Calculated properties

With r²SCAN+U + SOC, we obtain for p-type carriers in TiInF5 (space group Immm) a 300 K Seebeck coefficient when doped to 1e+18 carriers per cubic centimeter of 570 μV K⁻¹, a 300 K Seebeck coefficient when doped to 1e+19 carriers per cubic centimeter of 374 μV K⁻¹, a 300 K Seebeck coefficient when doped to 1e+20 carriers per cubic centimeter of 189 μV K⁻¹ and a 300 K Seebeck coefficient when doped to 1e+21 carriers per cubic centimeter of 61 μV K⁻¹.

Calculations on Ta2Sr3O8 (space group C2/c) with r2SCAN meta-GGA yield a 1D u_rms(Sr) at 298 K of 0.081 angstrom, a 1D u_rms(Ta) at 298 K of 0.066 angstrom and a 1D u_rms(O) at 298 K of 0.087 angstrom.

With r²SCAN+U, we obtain for In2NiBiO6 (space group R3) a Bi local moment of -0.09 μB and a Ni local moment of 1.67 μB.

With r2SCAN meta-GGA, we obtain for ThNaCsF6 (space group P-3) an average atomic basin volume of cesium from Bader analysis of 33.8 Å³, an average atomic basin volume of sodium from Bader analysis of 8.9 Å³, an average atomic basin volume of thorium from Bader analysis of 16.1 Å³ and an average atomic basin volume of fluorine from Bader analysis of 14.8 Å³.

With r2SCAN meta-GGA, we obtain for CrHfAs2 (space group P-3m1) a reflectivity for light of wavelength 450 nm of 42 %, a reflectivity for light of wavelength 550 nm of 39 %, a reflectivity for light of wavelength 633 nm of 44 % and a reflectivity for light of wavelength 650 nm of 45 %.

Calculations on MoSSe (space group Pnnm) with rVV10 yield a calculated minimum direct band gap of 1.234 eV.

With r2SCAN meta-GGA, we obtain for Ga4InCu3Ca2 (space group P-4m2) a reflectivity for light of wavelength 450 nm of 48 %, a reflectivity for light of wavelength 550 nm of 65 %, a reflectivity for light of wavelength 633 nm of 66 % and a reflectivity for light of wavelength 650 nm of 65 %.

With HSE06 hybrid DFT, we obtain for the (110) surface of CuCoF4 (space group Cmmm) (ending in F over Co, from the bulk band edges) a CBM depth below vacuum of 5.19 eV.

Calculations on Ga3Co2Mn (space group P4/mmm) (-1.2% isotropic strain within the (110) plane) with DFT (PBEsol) yield a lowest optical phonon frequency at Γ (imaginary shown as negative) of 113.7 cm^-1.

Calculations on AuBiS2 (space group Cm) with r²SCAN+rVV10 yield a per-atom electron population of the occupied Bi(6s) states of 1.9, a bismuth 6s band centre (filled states only, valence band top at zero) of -10.29 eV, a per-atom electron population of the occupied Bi(6p) states of 2.3, a per-atom electron population of the occupied Au(5d) states of 9.5, a gold 5d band centre (filled states only, valence band top at zero) of -3.24 eV and a per-atom electron population of the occupied S(3p) states of 4.6.

With r²SCAN + SOC, we obtain for BaGaGeH (space group P3m1) (remark: The undoped crystal's own electrons and holes change the coefficient by 10 μV/K or more up to 10¹⁸ per cm³ at 600 K and up to 10¹⁹ at 900 K, and the second set's often at heavier doping and lower temperature too. Those values, of which some even have their sign reversed, hang on the gap, and on giving electrons and holes the same relaxation time. r2SCAN usually makes a gap too narrow. HSE06 gives these bands a gap of 0.81 eV) an intrinsic carrier concentration at 300 K of 1e+14 cm^-3, an intrinsic carrier concentration at 600 K of 6.8e+16 cm^-3 and an intrinsic carrier concentration at 900 K of 1.2e+18 cm^-3.

Calculations on P42/nmc HfO2(101) on R-3m Bi2Se3(0001) with r²SCAN+rVV10 yield a W_sep of 0.318 J/m^2, a shortest distance across the interface of 2.95 angstrom and an interface dipole potential step ΔV of 0.0585 eV.